Computed values

r2SCAN+rVV10 predicts that Sr3Si2P4 in #15 has an elastic constant (C44) of 26.9 GPa, an elastic constant (C55) of 29.0 GPa, an elastic constant (C66) of 52.5 GPa, an elastic constant (C15) of 2.9 GPa, an elastic constant (C25) of -3.0 GPa and an elastic constant (C35) of 5.2 GPa.
a hydrogen-like model (on r2SCAN+rVV10's band mass) gives the Al interstitial (Al_i) in Sb8Se9S3 in #2 (remark: a hydrogen-like estimate) a defect's donor level by DD-RSH-CAM, below the conduction-band bottom of 0.00 eV.
r2SCAN+rVV10 predicts that Ba8SrAu6 in #148 has a states at Fermi level with spin-orbit coupling of 0.54 per eV per atom.
r2SCAN+U gives K5FeO4 in #61 a formation energy of -1.54 eV per atom.
r2SCAN+rVV10 gives La4SbAs2P in #10 a mean Bader basin volume (La) of 23.3 Å³, a mean Bader basin volume (Sb) of 41.5 Å³, a mean Bader basin volume (As) of 36.3 Å³ and a mean Bader basin volume (P) of 35.4 Å³.
r2SCAN+rVV10 predicts that C13H13F2NO5 in #2 has a mean Bader basin volume (C) of 8.3 Å³, a mean Bader basin volume (H) of 6.0 Å³, a mean Bader basin volume (O) of 15.5 Å³, a mean Bader basin volume (N) of 6.8 Å³ and a mean Bader basin volume (F) of 14.4 Å³.
r2SCAN predicts that a self-trapped hole in SrCu2GeS4 in P3221 (remark: no self-trapped carrier was found) has a trapping energy of 0.00 eV.
r2SCAN gives Nb3CoAl2C in #227 a field gradient Vzz (C) of -0.42 ×10²¹ V/m² and a field gradient's asymmetry (C) of 0.00.
HSE06 predicts that AuInTe4 in #12 ((001) in-plane biaxial strain of +1.5%) has a volume of 31.4 Å³ per atom.
r2SCAN gives Ti2Fe2Rh2InAl in #115 a field gradient Vzz (Fe) of -5.17 ×10²¹ V/m², a field gradient's asymmetry (Fe) of 0.12, a field gradient Vzz (Rh) of -1.53 ×10²¹ V/m², a field gradient's asymmetry (Rh) of 0.64, a field gradient Vzz (In) of 1.50 ×10²¹ V/m² and a field gradient's asymmetry (In) of 0.00.
optB88-vdW gives the (0 1 0) surface of ScHfAu4 in #12 (film 8.8 angstroms in thickness) a density of states within about 0.2 eV of the Fermi level of 0.560 states/eV per atom.
r2SCAN predicts that V3Mo2 in #166 has a density of 8.109 g/cm³, a mean distance to the nearest neighbour of 2.595 Å, a lattice constant a of 4.240 Å, a lattice constant c of 13.60 Å and a mean distance from the V site to its 14 nearest neighbours of 2.813 Å.
PBEsol predicts that In5GaTe8 in #82 (P = 1.5 GPa) has a volume of 28.8 Å³ per atom.
r2SCAN gives SrAlB3O6F2 in #14 a gap slope with pressure of 61.9 meV/GPa, a calculated gap slope with log volume of -3.63 eV, a calculated least direct gap slope with log volume of -3.55 eV and a hydrostatic bulk modulus of 58.6 GPa.
r2SCAN+rVV10 with HSE06 band edges gives tetragonal GeO2(100)/WSe2(0001) a valence offset (film less substrate) of -3.98 eV and a conduction offset (film less substrate) of -1.65 eV.
r2SCAN gives VMnNi14 in #123 (remark: doubtful) a density of states within about 0.4 eV of the Fermi level of 1.012 states/eV per atom, a spin polarisation near the Fermi level of -58.69 % and a largest spin moment on one atom of 3.659 μB.